[PBEsol] B-Ta2O5 in C2/c, +2% biaxial strain in the (100) plane, other dimensions held: mean electron mass = 1.28 electron masses
[r2SCAN+rVV10] CuAu(101) on YVO4(110) (zircon structure) (remark: this method failed a lab check: a work of adhesion's change between two substrates): work of separation = 0.570 J/m², work of adhesion (at most twice the metal's surface energy) = 0.569 J/m², contact angle = 127 degrees
[r2SCAN+rVV10] melt-quenched amorphous Sb40Ge8Se52 (remark: a learned potential made the glass): electronic dielectric constant = 11.9, static dielectric constant = 32.8
[r2SCAN] tetragonal NiCaSb2 in P4/nmm, (100) slab, 6.5 Å slab: density of states within about 0.2 eV of the Fermi level = 0.702 states/eV per atom
[r2SCAN] NaGaO2 in Pna21, at 300 K: median free path (heat carriers) = 53 nm, median speed (heat carriers) = 2.9 km/s, median lifetime (heat carriers) = 16 ps
[r2SCAN] Cu5AuZn4 in P4/mmm: permittivity at 633 nm (ε1) = -17, permittivity at 633 nm (ε2) = 3.6
[r2SCAN + spin-orbit coupling] tetragonal Fe2BaC2 in I4/mmm: magnetic anisotropy constant = 1.28 MJ/m³, magnetic anisotropy energy = 0.28 meV per magnetic atom
[r2SCAN] hexagonal AlFeY in P-62m: volume = 19.1 Å³ per atom
[r2SCAN+U] orthorhombic VHfO3 in Pna21: density = 8.15 g/cm³, energy above competing phases = 70 meV/atom
[r2SCAN+U] tetragonal Cu3SrBa2O6 in P4/mmm: computed band gap = 0.00 eV
[r2SCAN+D3(BJ)] trigonal PbHfSe3Te in P3m1, (0001) plane strained biaxially by +1.6%: lowest optical phonon at the zone centre (negative if imaginary) = 17.59 cm⁻¹
[r2SCAN+rVV10] monoclinic MgGeS3 in P21/c: electrons per atom (filled shells, Ge 4s) = 1.2, band centre from the valence band top (filled shells, Ge 4s) = -9.85 eV, electrons per atom (filled shells, Ge 4p) = 2.2, electrons per atom (filled shells, S 3p) = 4.8, band centre from the valence band top (filled shells, S 3p) = -2.05 eV
[HSE06] Tm2Ti2O7 in Fd-3m, interstitial Tm (remark: 4f levels left out): transition level above valence band (+2/+1) = 3.74 eV, transition level below conduction band (+2/+1) = 0.67 eV
[r2SCAN+D4] tetragonal Bi3InTe4 in I4/mmm, (100) slab, 6.4 Å slab (remark: doubtful): density of states within about 0.2 eV of the Fermi level = 0.709 states/eV per atom
[r2SCAN] Hf6MoPd in I4/mmm: interband ε2 (0.5 eV) = 99, interband ε2 (0.75 eV) = 59, interband ε2 (1 eV) = 37, interband ε2 (1.25 eV) = 26, interband ε2 (1.5 eV) = 22, interband ε2 (2 eV) = 21
[r2SCAN] hexagonal AgCa2 in P-62m: reflectance (450 nm) = 65 %, reflectance (550 nm) = 75 %, reflectance (633 nm) = 75 %, reflectance (650 nm) = 75 %